PBEsol run on Ti3NbSi4 (space group Pmmm) finished: unit cell volume = 115.9 Å³, number of formula units Z = 1, volume per atom = 14.49 Å³
r2SCAN run on PtTiGeSi (space group P4mm) finished: unit cell volume = 61.22 Å³, number of formula units Z = 1
r2SCAN+rVV10 run on AgCsB2Cl8 (space group P-3) finished: cell volume (12 atoms) = 285.2 Å³
MACE-MPA-0 (machine-learned potential) run on PtZrHfN (space group P-6m2) finished: cell volume V = 124.7 Å³, number of atoms in the cell = 8
PBEsol run on BaVCoP2 (space group I-4m2) finished: unit-cell volume (Z = 2) = 183.0 Å³
PBEsol run on WZrHf2Si4 (space group Pmm2) finished: unit cell volume = 133.4 Å³, number of formula units Z = 1
vdW-DF2 run on MoWO6 (space group P4/mmm) finished: unit-cell volume = 116.9 Å³, number of formula units Z = 1
PBEsol run on L12 AlNi3 finished: unit cell volume (4 atoms) = 43.58 Å³
MACE-MPA-0 (machine-learned potential) run on Sr2CdAl7 (space group P-4m2) finished: unit cell volume = 226.0 Å³, number of atoms in the cell = 10, volume per atom = 22.60 Å³
PET-OMAD-S (machine-learned potential) run on AgAu5 (space group Cmmm) finished: volume of the conventional unit cell = 202.5 Å³, number of atoms in the cell = 12
r2SCAN+rVV10 run on Bi15NdSbOSe10 (space group Pm) finished: unit cell volume (Z = 1) = 856.2 Å³, volume per atom = 30.58 Å³
r2SCAN run on Ir3Sn7 (space group Im-3m) finished: volume of the unit cell (Z = 4) = 838.0 Å³